[r²SCAN, static, by perturbation theory] CsLiMoO4 (F-43m): largest zero-frequency second-harmonic coefficient d for co-polarized fields = 1.57 pm/V, powder-averaged static SHG coefficient = 1.15 pm/V